Calculated properties

r2SCAN+D4 gives L21 Pd2HfAl a mean atomic volume of 16.2 Å^3/atom.
BEEF-vdW gives W2MoNi (Fm-3m) (keeping the Ti2MoNi lattice) a theoretical electronic band gap of 0.00 eV.
r2SCAN+rVV10 gives Ba2AmS6 (P42/nmc) a conduction-band density-of-states effective mass of 7.3 mₑ, a conduction-band effective DOS at 300 K of 4.9e+20 cm^-3, a separation between the lowest conduction band and the next one of the same spin of 0.00 eV, an absolute energy difference between the majority- and minority-spin conduction band edges of 1.26 eV, a hole mass of 1.1 mₑ and a density of states effective mass of holes of 2.5 mₑ.
r2SCAN + spin-orbit coupling gives Ni2IrPt (P4/mmm) a Ni orbital magnetic moment (spin quantization axis along c) of 0.039 μ_B.
r²SCAN predicts that ScInCdSe3 (Cmcm) (remark: doubtful: this method may have relaxed the cell to another structure than the given one) has a directionally averaged hole effective mass (harmonic mean) of 0.781 mₑ, an arithmetic mean of the Voigt and Reuss shear moduli of 13.82 GPa and a VRH Young's modulus of 34.67 GPa.
TASK predicts that SrMgNI (P-6m2) has a theoretical minimum direct energy gap of 3.409 eV.
r²SCAN gives Ca5YAg6 (Cmmm) (remark: metallic, and in good metals electrons carry most of the heat) a ratio of bulk to shear moduli (K/G) of 2.33, a longitudinal sound velocity of 3.64 km s⁻¹, a transverse acoustic velocity of 1.90 km s⁻¹, an average elastic wave velocity vm of 2.13 km s⁻¹, a Debye temp. of 217 K and a theoretical minimum κL of 0.49 W/(m·K).
r²SCAN predicts that Zn2SnGeN4 (I-4) has a static relative permittivity of 11.3.
r²SCAN predicts that CuAgAu4 (Cmmm) has a reflectivity (450 nm) of 54 %, a reflectivity (550 nm) of 65 %, a reflectivity (633 nm) of 78 % and a reflectivity (650 nm) of 81 %.
PBEsol predicts that FrK3Br4 (Cmmm) (on the lattice of FrRb3Br4) has a lowest q = 0 optical phonon frequency ν_opt (minus sign if imaginary) of 32.22 cm⁻¹.
SOGGA11 gives Zn2Pb2SSe3 (P3m1) a ΔHf of -0.43 eV/atom.
HSE06 gives LaCoPdSb2 (P4/nmm) a theoretical electronic band gap of 0.00 eV.
r2SCAN with HSE06 band edges predicts that a Mg-on-Al substitution (Mg_Al) in GaAlN2 (P3m1) (Δμ at the growth limit of lowest defect ΔHf) (remark: further charges may be stable) has a formation energy at the VBM for charge state 0 of 2.03 eV and a formation energy at the VBM for charge state -1 of 2.68 eV.
HSE06 predicts that TaO2I (Cmcm) has a theoretical electronic band gap of 1.53 eV.
HSE06 predicts that Zr2Ni2GaBi (I-42d) has a theoretical minimum direct band gap of 0.59 eV, a theoretical energy gap including spin-orbit interaction of 0.58 eV and a theoretical min. direct gap (incl. SOC) of 0.58 eV.
r²SCAN gives Gd2OS2 (P21/c) a first moment of the normalized gadolinium partial phonon density of states of 120 cm⁻¹, a first moment of the normalized oxygen partial phonon density of states of 396 cm⁻¹ and a first moment of the normalized sulfur partial phonon density of states of 226 cm⁻¹.